hybrid DFT (HSE06) gives AsTeSe2 in No. 1 a computed E_gap of 1.7 eV.
r2SCAN+rVV10 predicts that P41212 SiO2(100) on Pnna GeAsSe(001), fit 2 has a d_min (film–substrate) of 2.09 Å.
r2SCAN+rVV10 gives PbGe3Se6 in No. 6 a volume per atom of 24 Å^3/atom.
DFT (r2SCAN) gives ordered Mg0.5Zn0.5Ga3 in No. 123 a minimum Ga–Ga interatomic distance of 2.44 Å, a shortest Zn–Ga distance of 2.62 Å and a shortest Mg–Ga distance of 3.11 Å.
r2SCAN+rVV10 predicts that K2CdPuS4 in P2/m has an energy above the ground-state hull of 22 meV/atom, a crystal binding energy relative to isolated atoms of 3.87 eV atom⁻¹, a D_calc of 4.67 g cm⁻³ and a DFT+SOC formation energy of -1.483 eV atom⁻¹.
DFT (r2SCAN) predicts that HP-clinoenstatite MgSiO3 has an effective mass of holes at 27° to the a-axis of 1.1 m_0, a mh* along b of 7.2 m_0 and a valence-band hole effective mass at an angle of 27° to the reciprocal axis c* of 19 m_0.
r2SCAN with HSE06 band edges predicts that Bi substituting for Ga in β-Ga2O3 (site 4i at 0.34 0 0.19, in the growth that favours it most) (remark: further charges may be stable) has a defect formation energy at the valence band maximum (q = +2) of -1.98 eV, a defect formation energy at the valence band maximum (q = +1) of -0.17 eV and a defect formation energy at the valence band maximum (q = 0) of 1.94 eV.
DFT (r2SCAN) gives a (114)-oriented surface of LaMgSi2 in No. 141 an E_surf of 1.0 J/m2.
DFT (r2SCAN) predicts that YFeGe3 in Cmmm has a volume per atom of 19 Å^3/atom.
DFT (LDA) gives CS2 in No. 194 an electronic DOS in a window of about ±0.2 eV centered on the Fermi energy of 0.539 states/eV per atom and a relative energy E_rel (reference: Cmce structure) of 1157 meV/atom.
r2SCAN+rVV10 predicts that a randomly substituted solid solution of GaSbP (P content 51.1%) in No. 216 has a volume per atom of 24 Å^3/atom.
hybrid DFT (HSE06) gives TlBaPSe4 in No. 11 a computed E_gap of 2.0 eV.
DFT (r2SCAN) gives Ba2MgIn7 in No. 115 an unscreened intraband plasma energy of 3.75 eV, a minimum Drude plasma frequency over polarization directions of 2.18 eV, an energy of the lowest-lying plasmon of 10.63 eV, a localized surface plasmon resonance quality factor −ε1/ε2 at 633 nm of 0.10, a solar absorptance of an opaque sample of 40 % and a luminous transmittance of a 10 nm thick film of 18 %.
DFT (r2SCAN) gives Hf4Mn7Ge6 in Im-3m an EFG tensor eigenvalue Vzz for Hf of 23.7 ×10²¹ V/m², an EFG asymmetry (Hf) of 0.00, a magnitude of the Hf quadrupole coupling constant of 1930 MHz, a maximum hafnium nuclear quadrupole resonance (NQR) frequency of 414 MHz, an EFG tensor eigenvalue Vzz for Ge of 3.35 ×10²¹ V/m² and an EFG asymmetry (Ge) of 0.00.
DFT (LDA) predicts that In2SiS in No. 166 has an electronic DOS in a window of about ±0.2 eV centered on the Fermi energy of 0.435 states/eV per atom and a mean carrier speed at the Fermi energy of 7.698 10⁵ m/s.
MACE-MPA-0 (machine-learned potential) gives V3Hf4Ga in No. 47 a G_Hill of 44.29 GPa, an isotropic Young's modulus in the Voigt–Reuss–Hill (VRH) scheme of 116.4 GPa, a Poisson's ratio (Voigt–Reuss–Hill average) of 0.314, a longitudinal wave velocity of the polycrystalline aggregate of 3.889 km/s, a vt (polycrystal) of 2.025 km/s and a ΘD (elastic) of 257.4 K.